Computed values

We ran r2SCAN with HSE06 band edges on an Al-on-Na antisite in Rb₂NaAl₆F₂₁ (space group C2) (optimal growth conditions for forming the defect) (remark: further charges may be stable; By its imaginary polar vibration the perfect crystal would distort at 0 K, and these numbers are for the undistorted form) and found that its defect formation energy of the +2 charge state for E_F at the valence band edge is -12.14 eV, its defect formation energy of the +1 charge state for E_F at the valence band edge is -4.18 eV and its defect formation energy of the 0 charge state for E_F at the valence band edge is 3.04 eV.
We ran r2SCAN with HSE06 band edges on a Ba vacancy defect in BaZnPF (space group P4/nmm) (optimal growth conditions for forming the defect) and found that its defect formation energy of the 0 charge state for E_F at the valence band edge is 3.30 eV, its defect formation energy of the -1 charge state for E_F at the valence band edge is 3.35 eV and its defect formation energy of the -2 charge state for E_F at the valence band edge is 3.54 eV.
When Sn on In's site in Li2In2SiSe6 (space group Cc) (site 4a at 0.02 0.4 0.31, in the growth that favours it most) is calculated with r2SCAN+rVV10 with HSE06 band edges, the defect formation energy of the +1 charge state for E_F at the valence band edge is -1.03 eV, the defect formation energy of the 0 charge state for E_F at the valence band edge is 0.54 eV and the defect formation energy of the -1 charge state for E_F at the valence band edge is 2.37 eV.
When interstitial Sr in SrCa2O3 (space group P-3m1) (in the growth that favours it most) is calculated with r2SCAN with HSE06 band edges, the defect formation energy of the 0 charge state for E_F at the valence band edge is 8.53 eV.
We ran r2SCAN with HSE06 band edges on a Ge-on-Bi antisite in sillenite Bi₁₂GeO₂₀ (optimal growth conditions for forming the defect) and found that its defect formation energy of the -1 charge state for E_F at the valence band edge is 3.91 eV.
When Fe on Mg's site in Mg2ZnS3 (space group Cc) (site 4a at 0 0.08 0, in the growth that favours it most) is calculated with r2SCAN with HSE06 band edges, the defect formation energy of the +1 charge state for E_F at the valence band edge is -1.31 eV, the defect formation energy of the 0 charge state for E_F at the valence band edge is 0.26 eV and the defect formation energy of the -1 charge state for E_F at the valence band edge is 3.90 eV.
When a S vacancy defect in SrCa₅S₆ (space group C2/m) (Wyckoff 8j, (x, y, z) = (0.24, 0.33, 0.75), defect E_f minimized over growth conditions) is calculated with r2SCAN with HSE06 band edges (remark: further charges may be stable), the defect formation energy of the +2 charge state for E_F at the valence band edge is -4.13 eV, the defect formation energy of the +1 charge state for E_F at the valence band edge is -2.39 eV and the defect formation energy of the 0 charge state for E_F at the valence band edge is 0.49 eV.
We ran r2SCAN+rVV10 with HSE06 band edges on a Sb atom occupying a Ge lattice site in AgCuCdGeSe₄ (space group I4̄) (optimal growth conditions for forming the defect) and found that its defect formation energy of the +1 charge state for E_F at the valence band edge is 0.47 eV, its defect formation energy of the 0 charge state for E_F at the valence band edge is 1.15 eV and its defect formation energy of the -1 charge state for E_F at the valence band edge is 2.22 eV.
When a Li atom occupying a Zn lattice site in Mg₅ZnO₆ (space group C2/m) (optimal growth conditions for forming the defect) is calculated with r2SCAN with HSE06 band edges (remark: further charges may be stable), the defect formation energy of the 0 charge state for E_F at the valence band edge is 1.19 eV and the defect formation energy of the -1 charge state for E_F at the valence band edge is 1.94 eV.
We ran r2SCAN with HSE06 band edges on a Mg-on-Zn antisite in Mg₃ZnO₄ (space group Pmmm) (optimal growth conditions for forming the defect) (remark: Its formation energy is below zero at every Fermi level, so either the crystal takes up this defect in bulk, or a competing phase that would limit it isn't listed) and found that its defect formation energy of the 0 charge state for E_F at the valence band edge is -0.29 eV.
We ran r2SCAN with HSE06 band edges on interstitial Li in zircon-type ScPO4 (space group I41/amd) (in the growth that favours it most) (remark: further charges may be stable) and found that its defect formation energy of the +1 charge state for E_F at the valence band edge is -2.71 eV and its defect formation energy of the 0 charge state for E_F at the valence band edge is 2.73 eV.
When a N atom occupying a Te lattice site in Cu₂HgGeTe₂Se₂ (space group C2) (optimal growth conditions for forming the defect) is calculated with r2SCAN+rVV10 with HSE06 band edges, the defect formation energy of the 0 charge state for E_F at the valence band edge is 3.07 eV and the defect formation energy of the -1 charge state for E_F at the valence band edge is 3.13 eV.
We ran r2SCAN+rVV10 with HSE06 band edges on a H interstitial defect in InGeS₃ (space group P3̄1m) (optimal growth conditions for forming the defect) and found that its defect formation energy of the +1 charge state for E_F at the valence band edge is -0.05 eV and its defect formation energy of the -1 charge state for E_F at the valence band edge is 2.84 eV.
We ran r2SCAN with HSE06 band edges on a Cl atom occupying an O lattice site in Bi₄Ge₃O₁₂ (space group I4̄3d) (optimal growth conditions for forming the defect) (remark: further charges may be stable) and found that its defect formation energy of the +1 charge state for E_F at the valence band edge is -0.48 eV, its defect formation energy of the 0 charge state for E_F at the valence band edge is 3.21 eV and its defect formation energy of the -1 charge state for E_F at the valence band edge is 5.22 eV.
When O on Cl's site in AgBi2Se3Cl (space group P21/m) (in the growth that favours it most) is calculated with r2SCAN+rVV10 with HSE06 band edges, the defect formation energy of the 0 charge state for E_F at the valence band edge is 1.89 eV and the defect formation energy of the -1 charge state for E_F at the valence band edge is 1.90 eV.
When a F atom occupying a S lattice site in emplectite (BiCuS₂) (4c site (0.38, 0.25, 0.68), most favorable growth conditions for this defect) is calculated with r2SCAN+rVV10 with HSE06 band edges (remark: further charges may be stable), the defect formation energy of the +1 charge state for E_F at the valence band edge is 0.45 eV and the defect formation energy of the 0 charge state for E_F at the valence band edge is 1.73 eV.
When an Al atom occupying a Si lattice site in Ba₂SiSe₄ (space group P2₁/m) (optimal growth conditions for forming the defect) is calculated with r2SCAN+rVV10 with HSE06 band edges (remark: further charges may be stable), the defect formation energy of the +1 charge state for E_F at the valence band edge is 0.41 eV, the defect formation energy of the 0 charge state for E_F at the valence band edge is 0.31 eV and the defect formation energy of the -1 charge state for E_F at the valence band edge is 1.27 eV.
When a H interstitial defect in BaSi₆ON₈ (space group Imm2) (optimal growth conditions for forming the defect) is calculated with r2SCAN with HSE06 band edges, the defect formation energy of the +1 charge state for E_F at the valence band edge is -1.10 eV and the defect formation energy of the -1 charge state for E_F at the valence band edge is 5.09 eV.
When a P-on-Bi antisite in Sr₂ZnBiP (space group P2₁/m) (optimal growth conditions for forming the defect) is calculated with r2SCAN+rVV10 with HSE06 band edges, the defect formation energy of the 0 charge state for E_F at the valence band edge is 0.49 eV.
We ran r2SCAN with HSE06 band edges on Hf on Ge's site in diamond-cubic Ge (space group Fd-3m) (in the growth that favours it most) (remark: further charges may be stable) and found that its defect formation energy of the +2 charge state for E_F at the valence band edge is 3.86 eV, its defect formation energy of the 0 charge state for E_F at the valence band edge is 3.49 eV, its defect formation energy of the -1 charge state for E_F at the valence band edge is 4.20 eV, its defect formation energy of the -2 charge state for E_F at the valence band edge is 5.14 eV, its defect formation energy of the -3 charge state for E_F at the valence band edge is 6.13 eV and its defect formation energy of the -4 charge state for E_F at the valence band edge is 7.35 eV.
When a Si atom occupying a B lattice site in Pb₂(BO₃)Br (space group P321) (optimal growth conditions for forming the defect) is calculated with r2SCAN with HSE06 band edges, the defect formation energy of the +1 charge state for E_F at the valence band edge is -0.72 eV, the defect formation energy of the 0 charge state for E_F at the valence band edge is 2.73 eV and the defect formation energy of the -1 charge state for E_F at the valence band edge is 5.73 eV.
We ran r2SCAN with HSE06 band edges on a Hg-on-Cu antisite in wurtzite-stannite Cu₂HgSiS₄ (optimal growth conditions for forming the defect) (remark: further charges may be stable) and found that its defect formation energy of the +1 charge state for E_F at the valence band edge is -0.19 eV and its defect formation energy of the -1 charge state for E_F at the valence band edge is 2.99 eV.
We ran r2SCAN+rVV10 with HSE06 band edges on Si on Al's site in K3AlAs2 (space group P-1) (site 2i at 0.17 0.11 0.51, in the growth that favours it most) and found that its defect formation energy of the +1 charge state for E_F at the valence band edge is -0.51 eV, its defect formation energy of the 0 charge state for E_F at the valence band edge is 0.61 eV and its defect formation energy of the -1 charge state for E_F at the valence band edge is 2.07 eV.
When a F atom occupying an O lattice site in gamma-Ca₃(PO₄)₂ (6c site (0, 0, 0.32), most favorable growth conditions for this defect) is calculated with r2SCAN with HSE06 band edges, the defect formation energy of the +1 charge state for E_F at the valence band edge is -1.42 eV, the defect formation energy of the 0 charge state for E_F at the valence band edge is 4.27 eV and the defect formation energy of the -1 charge state for E_F at the valence band edge is 8.59 eV.